Q: What does r2SCAN+U give for inverse weberite ZnFeF₅·2H₂O?
A: The spontaneous polarisation is 0.0 μC/cm².

Q: What does r2SCAN+U give for NaLaFeWO6 in P21?
A: The spontaneous polarisation is 10.3 μC/cm² and the switching barrier upper bound is 4.3 meV/atom.